DFT results

crystal	space group	functional	result
Cu2Ti3VP6O24	No. 1	r²SCAN+U	electrons per atom (filled shells, P 3p) 1.0; band centre from the Fermi level (filled shells, P 3p) -7.21 eV; electrons per atom (filled shells, O 2p) 5.0; band centre from the Fermi level (filled shells, O 2p) -4.97 eV
Al2Ba3Sb4	No. 62	r²SCAN+rVV10	electrons per atom (filled shells, Ba 5p) 6.0; band centre from the valence band top (filled shells, Ba 5p) -13.80 eV; electrons per atom (filled shells, Al 3p) 2.0; electrons per atom (filled shells, Sb 5s) 1.6; band centre from the valence band top (filled shells, Sb 5s) -8.71 eV; electrons per atom (filled shells, Sb 5p) 4.3
NiBSe3	C2/m	r²SCAN+rVV10	electrons per atom (filled shells, Ni 3d) 8.6; band centre from the valence band top (filled shells, Ni 3d) -2.87 eV; electrons per atom (filled shells, B 2p) 2.4; electrons per atom (filled shells, Se 4p) 4.2; band centre from the valence band top (filled shells, Se 4p) -3.46 eV
C13H13N5O6	No. 2	r²SCAN+rVV10	electrons per atom (filled shells, C 2p) 2.7; band centre from the valence band top (filled shells, C 2p) -5.23 eV; electrons per atom (filled shells, H 1s) 0.6; band centre from the valence band top (filled shells, H 1s) -6.45 eV; electrons per atom (filled shells, O 2p) 4.5; band centre from the valence band top (filled shells, O 2p) -3.42 eV
SnAlAgS4	No. 74	DFT (r2SCAN)	electrons per atom (filled shells, Ag 4d) 9.8; band centre from the valence band top (filled shells, Ag 4d) -2.91 eV; electrons per atom (filled shells, Al 3p) 1.7; electrons per atom (filled shells, Sn 5s) 1.2; band centre from the valence band top (filled shells, Sn 5s) -7.95 eV; electrons per atom (filled shells, Sn 5p) 1.9
Ti8S3	No. 12	DFT (r2SCAN)	electrons per atom (filled shells, Ti 3d) 3.0; band centre from the Fermi level (filled shells, Ti 3d) -1.50 eV; electrons per atom (filled shells, S 3p) 4.6; band centre from the Fermi level (filled shells, S 3p) -6.03 eV
CuPdTiHf	No. 99	DFT (r2SCAN)	electrons per atom (filled shells, Hf 5d) 3.2; band centre from the Fermi level (filled shells, Hf 5d) -1.82 eV; electrons per atom (filled shells, Ti 3d) 2.8; band centre from the Fermi level (filled shells, Ti 3d) -1.49 eV; electrons per atom (filled shells, Pd 4d) 9.3; band centre from the Fermi level (filled shells, Pd 4d) -3.54 eV
Th2OsInPb	P21/m	DFT (r2SCAN)	electrons per atom (filled shells, Th 6d) 2.7; band centre from the Fermi level (filled shells, Th 6d) -2.24 eV; electrons per atom (filled shells, Th 5f) 0.5; band centre from the Fermi level (filled shells, Th 5f) -1.79 eV; electrons per atom (filled shells, Os 5d) 7.0; band centre from the Fermi level (filled shells, Os 5d) -2.39 eV
PbFrAs	No. 160	r²SCAN+rVV10	electrons per atom (filled shells, Pb 6s) 1.8; band centre from the valence band top (filled shells, Pb 6s) -8.12 eV; electrons per atom (filled shells, Pb 6p) 2.3; electrons per atom (filled shells, As 4s) 1.7; band centre from the valence band top (filled shells, As 4s) -10.14 eV; electrons per atom (filled shells, As 4p) 3.8
LaPdAu2	Cmcm	DFT (r2SCAN)	electrons per atom (filled shells, Au 5d) 9.6; band centre from the Fermi level (filled shells, Au 5d) -4.51 eV
GaRhFeHf	No. 216	DFT (r2SCAN)	electrons per atom (filled shells, Ga 4s) 1.1; band centre from the Fermi level (filled shells, Ga 4s) -7.67 eV; electrons per atom (filled shells, Ga 4p) 2.4; band centre from the Fermi level (filled shells, Ga 4p) -3.74 eV
Ga2V2Zr	No. 139	DFT (r2SCAN)	electrons per atom (filled shells, Ga 4p) 2.5; band centre from the Fermi level (filled shells, Ga 4p) -2.71 eV
Hf3CeN4	No. 166	DFT (r2SCAN)	electrons per atom (filled shells, N 2p) 4.1; band centre from the Fermi level (filled shells, N 2p) -5.14 eV
Cu2CeLaO2Te2	No. 99	DFT (r2SCAN)	electrons per atom (filled shells, La 5d) 1.3; band centre from the valence band top (filled shells, La 5d) -4.76 eV; electrons per atom (filled shells, La 4f) 0.2; band centre from the valence band top (filled shells, La 4f) -3.77 eV; electrons per atom (filled shells, Ce 5d) 1.3; band centre from the valence band top (filled shells, Ce 5d) -4.66 eV
Ba2Fe2OS2F2	I4/mmm	DFT (r2SCAN)	electrons per atom (filled shells, S 3p) 5.1; band centre from the valence band top (filled shells, S 3p) -3.06 eV; electrons per atom (filled shells, F 2p) 5.7; band centre from the valence band top (filled shells, F 2p) -5.29 eV
InAgF4	No. 15	DFT (r2SCAN)	electrons per atom (filled shells, F 2p) 5.6; band centre from the valence band top (filled shells, F 2p) -4.16 eV
AuCu3Ca2As4	No. 115	DFT (r2SCAN)	electrons per atom (filled shells, Cu 3d) 9.7; band centre from the Fermi level (filled shells, Cu 3d) -3.29 eV; electrons per atom (filled shells, Au 5d) 9.7; band centre from the Fermi level (filled shells, Au 5d) -5.04 eV; electrons per atom (filled shells, As 4s) 1.8; band centre from the Fermi level (filled shells, As 4s) -11.34 eV
ZnYTlSe3	No. 63	r²SCAN+rVV10	electrons per atom (filled shells, Tl 6s) 1.9; band centre from the valence band top (filled shells, Tl 6s) -4.32 eV; electrons per atom (filled shells, Tl 6p) 0.9; electrons per atom (filled shells, Y 4d) 1.9; electrons per atom (filled shells, Zn 3d) 10; band centre from the valence band top (filled shells, Zn 3d) -6.75 eV
Y5Lu11O24	No. 1	DFT (r2SCAN)	electrons per atom (filled shells, O 2p) 4.9; band centre from the valence band top (filled shells, O 2p) -1.90 eV
YPSe2S2	No. 2	r²SCAN+rVV10	electrons per atom (filled shells, Y 4d) 1.7; electrons per atom (filled shells, P 3p) 2.9; electrons per atom (filled shells, Se 4p) 4.5; band centre from the valence band top (filled shells, Se 4p) -2.04 eV; electrons per atom (filled shells, S 3p) 4.5; band centre from the valence band top (filled shells, S 3p) -2.41 eV
Rb3CaV2F9	P-3m1	r²SCAN+U	electrons per atom (filled shells, Rb 4p) 6.0; band centre from the valence band top (filled shells, Rb 4p) -11.63 eV; electrons per atom (filled shells, V 3d) 3.4; band centre from the valence band top (filled shells, V 3d) -0.77 eV; electrons per atom (filled shells, F 2p) 5.8; band centre from the valence band top (filled shells, F 2p) -5.93 eV
TiZnSb	P4/nmm	DFT (r2SCAN)	electrons per atom (filled shells, Sb 5p) 4.1; band centre from the Fermi level (filled shells, Sb 5p) -3.23 eV
G-phase Al16Ni7Ti6	-	DFT (r2SCAN)	electrons per atom (filled shells, Ti 3d) 2.9; band centre from the Fermi level (filled shells, Ti 3d) -1.44 eV; electrons per atom (filled shells, Ni 3d) 8.9; band centre from the Fermi level (filled shells, Ni 3d) -2.65 eV; electrons per atom (filled shells, Al 3p) 2.4; band centre from the Fermi level (filled shells, Al 3p) -3.96 eV
ScYLa2	No. 12	DFT (r2SCAN)	electrons per atom (filled shells, La 5d) 2.6; band centre from the Fermi level (filled shells, La 5d) -1.08 eV; electrons per atom (filled shells, La 4f) 0.1; band centre from the Fermi level (filled shells, La 4f) -0.59 eV; electrons per atom (filled shells, Y 4d) 2.0; band centre from the Fermi level (filled shells, Y 4d) -0.91 eV
La2Ag2O2TeS	P4mm	DFT (r2SCAN)	electrons per atom (filled shells, Ag 4d) 9.9; band centre from the valence band top (filled shells, Ag 4d) -4.12 eV; electrons per atom (filled shells, La 5d) 1.3; band centre from the valence band top (filled shells, La 5d) -3.66 eV; electrons per atom (filled shells, La 4f) 0.2; band centre from the valence band top (filled shells, La 4f) -2.77 eV
C12H18Br2	No. 14	r²SCAN+rVV10	electrons per atom (filled shells, C 2p) 3.1; electrons per atom (filled shells, H 1s) 0.7; band centre from the valence band top (filled shells, H 1s) -4.51 eV; electrons per atom (filled shells, Br 4p) 5.1; band centre from the valence band top (filled shells, Br 4p) -1.65 eV
Ti2Ni2Zn3	R-3m	DFT (r2SCAN)	electrons per atom (filled shells, Ti 3d) 3.2; band centre from the Fermi level (filled shells, Ti 3d) -2.06 eV; electrons per atom (filled shells, Ni 3d) 8.9; band centre from the Fermi level (filled shells, Ni 3d) -2.56 eV; electrons per atom (filled shells, Zn 3d) 9.9; band centre from the Fermi level (filled shells, Zn 3d) -7.58 eV
ordered Fe5Ga0.5Al2.5	No. 97	DFT (r2SCAN)	electrons per atom (filled shells, Fe 3d) 6.8; band centre from the Fermi level (filled shells, Fe 3d) -2.66 eV; electrons per atom (filled shells, Ga 4s) 1.1; band centre from the Fermi level (filled shells, Ga 4s) -7.81 eV; electrons per atom (filled shells, Ga 4p) 2.8; band centre from the Fermi level (filled shells, Ga 4p) -3.99 eV
CsBe2(BO3)F2	R32	DFT (r2SCAN)	electrons per atom (filled shells, F 2p) 5.7; band centre from the valence band top (filled shells, F 2p) -1.87 eV
CrSi2-type niobium digermanide	-	DFT (r2SCAN)	electrons per atom (filled shells, Nb 4d) 4.5; band centre from the Fermi level (filled shells, Nb 4d) -2.65 eV; electrons per atom (filled shells, Ge 4s) 1.3; band centre from the Fermi level (filled shells, Ge 4s) -8.85 eV; electrons per atom (filled shells, Ge 4p) 2.6; band centre from the Fermi level (filled shells, Ge 4p) -4.00 eV
SrVO5P	No. 15	r²SCAN+U	electrons per atom (filled shells, V 3d) 3.2; band centre from the valence band top (filled shells, V 3d) -2.96 eV; electrons per atom (filled shells, P 3p) 1.0; band centre from the valence band top (filled shells, P 3p) -8.20 eV; electrons per atom (filled shells, O 2p) 5.1; band centre from the valence band top (filled shells, O 2p) -5.52 eV
CsUO3Cl	P21/m	DFT (r2SCAN)	electrons per atom (filled shells, O 2p) 4.4; band centre from the valence band top (filled shells, O 2p) -2.54 eV; electrons per atom (filled shells, Cl 3p) 5.5; band centre from the valence band top (filled shells, Cl 3p) -1.68 eV